We ran PET-OMat-S (machine-learned potential) on In6 N1 Sb5 (Pmmm) and found that its cell volume V is 316.3 Å³, its number of atoms in the cell is 12 and its volume per atom is 26.36 Å³.